Simulation summary

Within r2SCAN+rVV10, B<sub>44</sub>N<sub>41</sub>H<sub>8</sub>C<sub>7</sub> glass (2.928 g/cm3) (remark: a learned potential made the glass; the glass is under strong stress; this method failed its lab check; its conductivities tend to be low) is found to have an Allen-Feldman thermal conductivity at 600 K of 2.95 W/m-K.

(SiO<sub>2</sub>)<sub>0.559</sub>(GeO<sub>2</sub>)<sub>0.366</sub>(Al<sub>2</sub>O<sub>3</sub>)<sub>0.075</sub> glass was studied in r2SCAN+rVV10 (remark: a learned potential made the glass; this method failed its lab check; its conductivities tend to be low), where its Allen-Feldman thermal conductivity at 100 K equals 0.413 W/m-K, its Allen-Feldman thermal conductivity at 150 K equals 0.547 W/m-K, its Allen-Feldman thermal conductivity at 200 K equals 0.632 W/m-K, its Allen-Feldman thermal conductivity at 250 K equals 0.692 W/m-K, its Allen-Feldman thermal conductivity at 400 K equals 0.796 W/m-K and its Allen-Feldman thermal conductivity at 500 K equals 0.834 W/m-K.

Within r2SCAN+rVV10, amorphous Sn65In25Ga10 oxide (remark: a learned potential made the glass; this method failed its lab check; its conductivities tend to be low) is found to have an Allen-Feldman thermal conductivity at 100 K of 0.440 W/m-K, an Allen-Feldman thermal conductivity at 150 K of 0.589 W/m-K, an Allen-Feldman thermal conductivity at 200 K of 0.693 W/m-K, an Allen-Feldman thermal conductivity at 250 K of 0.767 W/m-K, an Allen-Feldman thermal conductivity at 400 K of 0.882 W/m-K and an Allen-Feldman thermal conductivity at 500 K of 0.917 W/m-K.

Within r2SCAN+rVV10, amorphous Sb50Ga13Si7S30 (remark: a learned potential made the glass; the alloy has partly unmixed; this method failed its lab check; its conductivities tend to be low) is found to have an Allen-Feldman thermal conductivity at 600 K of 0.161 W/m-K.

amorphous In50Al27Sn23 oxide was studied in r2SCAN+rVV10 (remark: a learned potential made the glass; this method failed its lab check; its conductivities tend to be low), where its Allen-Feldman thermal conductivity at 600 K equals 0.900 W/m-K.

amorphous Hf74Al19Si7 oxide was studied in r2SCAN+rVV10 (remark: a learned potential made the glass; this method failed its lab check; its conductivities tend to be low), where its Allen-Feldman thermal conductivity at 600 K equals 0.991 W/m-K.

Within r2SCAN+rVV10, (SnO<sub>2</sub>)<sub>0.452</sub>(SiO<sub>2</sub>)<sub>0.258</sub>(ZrO<sub>2</sub>)<sub>0.215</sub>(In<sub>2</sub>O<sub>3</sub>)<sub>0.075</sub> glass (remark: a learned potential made the glass; this method failed its lab check; its conductivities tend to be low) is found to have an Allen-Feldman thermal conductivity at 100 K of 0.404 W/m-K, an Allen-Feldman thermal conductivity at 150 K of 0.542 W/m-K, an Allen-Feldman thermal conductivity at 200 K of 0.638 W/m-K, an Allen-Feldman thermal conductivity at 250 K of 0.706 W/m-K, an Allen-Feldman thermal conductivity at 400 K of 0.812 W/m-K and an Allen-Feldman thermal conductivity at 500 K of 0.846 W/m-K.

(La<sub>2</sub>O<sub>3</sub>)<sub>0.421</sub>(SiO<sub>2</sub>)<sub>0.413</sub>(Al<sub>2</sub>O<sub>3</sub>)<sub>0.167</sub> glass was studied in r2SCAN+rVV10 (remark: a learned potential made the glass; this method failed its lab check; its conductivities tend to be low), where its Allen-Feldman thermal conductivity at 600 K equals 0.775 W/m-K.